When Mg3O11Te4 (space group P-1) is calculated with r2SCAN meta-GGA, the m_e* (DOS) is 1.7 m_0, the conduction-band effective DOS at 300 K is 5.8e+19 cm^-3, the ΔE to next CB is 0.49 eV, the hole effective mass is 5.8 m_0, the density of states effective mass of holes is 6.6 m_0 and the effective valence band density of states (300 K) is 4.2e+20 cm^-3.
When Fe2GdO6Y (space group Pmc2_1) is calculated with r2SCAN+U, the NN Fe–O separation is 2.00 Å, the NN Y–O separation is 2.24 Å and the NN Gd–O separation is 2.27 Å.